Calculated properties

## BaCuBi3 [Pmn21]
r²SCAN+rVV10 results
maximum ρλ over the transport axes: 24.3 ×10⁻¹⁶ Ω m²

## Zr3WFe8 [R3m]
r²SCAN results
maximum ρλ over the transport axes: 21.8 ×10⁻¹⁶ Ω m²
spin polarization of the current: -39 %

## La3PS2 [P-3m1]
r²SCAN+rVV10 results
maximum ρλ over the transport axes: 18.2 ×10⁻¹⁶ Ω m²

## Ti4In2C [I41/amd]
r²SCAN results
maximum ρλ over the transport axes: 29.4 ×10⁻¹⁶ Ω m²
spin polarization of the current: -20 %

## Cu4Se5S [Pmmn]
r²SCAN results
maximum ρλ over the transport axes: 21.8 ×10⁻¹⁶ Ω m²

## Zr4AgZn [P4/mmm]
r²SCAN results
maximum ρλ over the transport axes: 21.7 ×10⁻¹⁶ Ω m²

## Mn2PtAu6 [C2/m]
r²SCAN results
maximum ρλ over the transport axes: 21.5 ×10⁻¹⁶ Ω m²

## CaRhZnGe2 [I-4m2]
r²SCAN results
maximum ρλ over the transport axes: 14.8 ×10⁻¹⁶ Ω m²

## YAg4Zn2 [I4/mmm]
r²SCAN results
maximum ρλ over the transport axes: 13.3 ×10⁻¹⁶ Ω m²

## LaNi4Ir [Cmmm]
r²SCAN results
maximum ρλ over the transport axes: 16.1 ×10⁻¹⁶ Ω m²
spin polarization of the current: 2 %

## Sr2Ir3Ge [R-3m]
r²SCAN results
maximum ρλ over the transport axes: 16.7 ×10⁻¹⁶ Ω m²

## La2MnPt4Ge3 [P-4m2]
r²SCAN results
maximum ρλ over the transport axes: 58.8 ×10⁻¹⁶ Ω m²

## Y2Fe3Rh2B4 [Fmmm]
r²SCAN results
maximum ρλ over the transport axes: 93.8 ×10⁻¹⁶ Ω m²

## Cu3AgZn2 [C2/m]
r²SCAN results
maximum ρλ over the transport axes: 10.7 ×10⁻¹⁶ Ω m²

## Sr9CaSi6 [I4/m]
r²SCAN results
maximum ρλ over the transport axes: 678 ×10⁻¹⁶ Ω m²

## TaNb4Mo5 [P4/mmm]
r²SCAN results
maximum ρλ over the transport axes: 8.12 ×10⁻¹⁶ Ω m²

## Ni3Zn5 [Cmmm]
r²SCAN results
maximum ρλ over the transport axes: 13.1 ×10⁻¹⁶ Ω m²

## Ca3Pt7Zn2 [R-3m]
r²SCAN results
maximum ρλ over the transport axes: 32.9 ×10⁻¹⁶ Ω m²

## Mg3Rh13 [Amm2]
r²SCAN results
maximum ρλ over the transport axes: 18.3 ×10⁻¹⁶ Ω m²
spin polarization of the current: 12 %

## ScPtAl [Pnma]
r²SCAN results
maximum ρλ over the transport axes: 29.3 ×10⁻¹⁶ Ω m²

## La6InGa5 [Immm]
r²SCAN results
maximum ρλ over the transport axes: 28.7 ×10⁻¹⁶ Ω m²

## HfPd12Sn3 [P4/mmm]
r²SCAN results
maximum ρλ over the transport axes: 46.7 ×10⁻¹⁶ Ω m²

## La2Mg4FePt [Amm2]
r²SCAN results
maximum ρλ over the transport axes: 38.7 ×10⁻¹⁶ Ω m²
spin polarization of the current: 29 %

## Tl2AgPbBr6 [P21/c]
r²SCAN+rVV10 results
maximum ρλ over the transport axes: 97.5 ×10⁻¹⁶ Ω m²